Computed values

Within r2SCAN shifted to the HSE06 gap with spin–orbit coupling, Pb3(IO3)2Cl4 [C2/c] is found to have a direct-transition absorption onset at α = 1 × 10⁴ cm⁻¹ of 4.13 eV, a calculated E<sub>onset</sub> − E<sub>g</sub> of 0.06 eV, a direct-transition absorption onset at α = 10 × 10⁴ cm⁻¹ of 4.28 eV, a direct optical absorption coefficient α at λ = 589 nm of 0.00 per μm and an ideal solar conversion efficiency of a 0.5 micron thick PV cell without phonon-assisted absorption of 0.0 %.
Within DFT-r2SCAN, TiCoBeGa [F-43m] is found to have a formation energy of -0.4 eV atom⁻¹.
Within r2SCAN+rVV10, hexagonal Pt<sub>2</sub>B (0001) with an orthorhombic BaAg<sub>2</sub> (011) overlayer is found to have a work per unit area to separate the interface into two free surfaces of 2.37 J/m^2, a shortest film–substrate distance of 2.75 Å and a ΔΦ (BaAg<sub>2</sub> relative to Pt<sub>2</sub>B) of -3.06 eV.
Within r2SCAN with HSE06 band edges, Sc5Pb3 on O-terminated diamond(110) (remark: this method failed its lab check) is found to have an electron Schottky barrier of 3.96 eV and a hole Schottky barrier of 1.34 eV.
Within DFT-r2SCAN, YSc<sub>2</sub>PtGa<sub>3</sub>Ge<sub>2</sub> [Amm2] is found to have a second-order elastic constant C<sub>44</sub> of 24.5 GPa, a second-order elastic constant C<sub>55</sub> of 80.9 GPa and a second-order elastic constant C<sub>66</sub> of 63.3 GPa.
Within DFT-r2SCAN, Sb in dilute solid solution in pyrite-type SiP<sub>2</sub> [Pa-3] (remark: it replaces Si; with a chemical potential of -0.43 eV for the replaced atom) is found to have a ΔH<sub>sol</sub> (elemental solute reference) of 1.11 eV.
Within DFT-r2SCAN, Ta<sub>2</sub>CoB<sub>2</sub> [Immm] is found to have a worst-axis resistivity scaling figure of merit ρ<sub>0</sub> × λ of 31.4 ×10⁻¹⁶ Ω m².
Ni substituting for In in Ag<sub>2</sub>In<sub>2</sub>SeS<sub>3</sub> [C2] (growth conditions giving the lowest defect formation energy) was studied in r2SCAN+rVV10 with HSE06 band edges, where its E<sub>f</sub>(q = +2, E<sub>F</sub> = E<sub>VBM</sub>) equals 1.74 eV, its E<sub>f</sub>(q = +1, E<sub>F</sub> = E<sub>VBM</sub>) equals 1.17 eV, its E<sub>f</sub>(q = 0, E<sub>F</sub> = E<sub>VBM</sub>) equals 0.96 eV, its E<sub>f</sub>(q = -1, E<sub>F</sub> = E<sub>VBM</sub>) equals 1.78 eV and its E<sub>f</sub>(q = -2, E<sub>F</sub> = E<sub>VBM</sub>) equals 3.86 eV.